Compound; Space group; Case; Functional; Remark; Formation energy [eV]
DyAs; Fm-3m; neutral Dy vacancy, Dy-rich; DFT (r2SCAN); -; 6.83
AlTiTaO6; P4_2nm; Ta_Al[0], relative to the pure elements, supercell of 36 atoms; DFT (PBEsol); doubtful: the cell isn't fully relaxed; 1.81